First-principles data

Q: What does PBEsol give for potassium lanthanum sulfide (KLaS2) (space group No. 166) (+4.5% biaxial strain in (0001), no Poisson relaxation)?
A: The lowest optical phonon frequency at Γ (imaginary shown as negative) is 76.72 cm⁻¹.